{"formula": "Rb2TlScF6", "sg": "R-3", "xc": "r2SCAN", "electron effective mass [m_e]": 1.90}
{"formula": "RbTlMoBr6", "sg": "P-31c", "xc": "r2SCAN+U+rVV10", "electron effective mass [m_e]": 5.30}
{"formula": "BaAgCmTe3", "sg": "Cmcm", "xc": "r2SCAN+rVV10", "electron effective mass [m_e]": 0.68}
{"formula": "Ge7Si9", "sg": "Pm", "xc": "r2SCAN", "electron effective mass [m_e]": 0.31}